First-principles data

| Formula | Space group | System | Functional | Remark | Result |
|---|---|---|---|---|---|
| KPrTe2 | R-3m | electrons | HSE06 | - | S (600 K, doping 1e+18 cm⁻³) -613 μV K⁻¹; S (600 K, doping 1e+19 cm⁻³) -416 μV K⁻¹; S (600 K, doping 1e+20 cm⁻³) -225 μV K⁻¹; S (600 K, doping 1e+21 cm⁻³) -79 μV K⁻¹ |
| TaSbO4 | Pnna | electrons | HSE06 + spin-orbit coupling | - | S (600 K, doping 1e+18 cm⁻³) -730 μV K⁻¹; S (600 K, doping 1e+19 cm⁻³) -532 μV K⁻¹; S (600 K, doping 1e+20 cm⁻³) -336 μV K⁻¹; S (600 K, doping 1e+21 cm⁻³) -152 μV K⁻¹ |
| LaAgOTe | P4/nmm | holes | HSE06 + spin-orbit coupling | - | S (600 K, doping 1e+18 cm⁻³) 522 μV K⁻¹; S (600 K, doping 1e+19 cm⁻³) 328 μV K⁻¹; S (600 K, doping 1e+20 cm⁻³) 161 μV K⁻¹; S (600 K, doping 1e+21 cm⁻³) 66 μV K⁻¹ |
| In4AsP3 | No. 38 | positive charge carriers (holes) | HSE06 + spin-orbit coupling | - | S (600 K, doping 1e+18 cm⁻³) 580 μV K⁻¹; S (600 K, doping 1e+19 cm⁻³) 384 μV K⁻¹; S (600 K, doping 1e+20 cm⁻³) 206 μV K⁻¹; S (600 K, doping 1e+21 cm⁻³) 79 μV K⁻¹ |
| CdC6O4Cl2·3H2O | C2/c | holes | HSE06 + spin-orbit coupling | The holes are so heavy that they may hop rather than move in bands, which the calculation assumes | S (600 K, doping 1e+18 cm⁻³) 746 μV K⁻¹; S (600 K, doping 1e+19 cm⁻³) 548 μV K⁻¹; S (600 K, doping 1e+20 cm⁻³) 349 μV K⁻¹; S (600 K, doping 1e+21 cm⁻³) 148 μV K⁻¹ |
| TlBa2(OH)7 | C2/c | electrons | r²SCAN + spin-orbit coupling | - | S (600 K, doping 1e+18 cm⁻³) -503 μV K⁻¹; S (600 K, doping 1e+19 cm⁻³) -307 μV K⁻¹; S (600 K, doping 1e+20 cm⁻³) -133 μV K⁻¹ |
| Ge4TeSe3 | No. 31 | positive charge carriers (holes) | HSE06 + spin-orbit coupling | - | S (600 K, doping 1e+18 cm⁻³) 602 μV K⁻¹; S (600 K, doping 1e+19 cm⁻³) 406 μV K⁻¹; S (600 K, doping 1e+20 cm⁻³) 225 μV K⁻¹; S (600 K, doping 1e+21 cm⁻³) 89 μV K⁻¹ |
| CuGaS2O8 | No. 12 | positive charge carriers (holes) | HSE06 + spin-orbit coupling | The holes are so heavy that they may hop rather than move in bands, which the calculation assumes | S (600 K, doping 1e+18 cm⁻³) 819 μV K⁻¹; S (600 K, doping 1e+19 cm⁻³) 621 μV K⁻¹; S (600 K, doping 1e+20 cm⁻³) 422 μV K⁻¹; S (600 K, doping 1e+21 cm⁻³) 219 μV K⁻¹ |
| SrCaZnBi2 | Cmc21 | holes | HSE06 + spin-orbit coupling | - | S (600 K, doping 1e+18 cm⁻³) -18 μV K⁻¹; S (600 K, doping 1e+19 cm⁻³) -5 μV K⁻¹; S (600 K, doping 1e+20 cm⁻³) 71 μV K⁻¹ |
| half-Heusler BiPdSc | - | n-type carriers | HSE06 + spin-orbit coupling | - | S (600 K, doping 1e+18 cm⁻³) 9 μV K⁻¹; S (600 K, doping 1e+19 cm⁻³) -136 μV K⁻¹; S (600 K, doping 1e+20 cm⁻³) -280 μV K⁻¹; S (600 K, doping 1e+21 cm⁻³) -111 μV K⁻¹ |
| Li3ScB2O6 | No. 14 | n-type carriers | HSE06 + spin-orbit coupling | - | S (600 K, doping 1e+18 cm⁻³) -721 μV K⁻¹; S (600 K, doping 1e+19 cm⁻³) -523 μV K⁻¹; S (600 K, doping 1e+20 cm⁻³) -328 μV K⁻¹; S (600 K, doping 1e+21 cm⁻³) -151 μV K⁻¹ |
| RbSb2(PO4)(SO4)2 | P-1 | holes | r²SCAN + spin-orbit coupling | - | S (600 K, doping 1e+18 cm⁻³) 748 μV K⁻¹; S (600 K, doping 1e+19 cm⁻³) 549 μV K⁻¹; S (600 K, doping 1e+20 cm⁻³) 350 μV K⁻¹; S (600 K, doping 1e+21 cm⁻³) 151 μV K⁻¹ |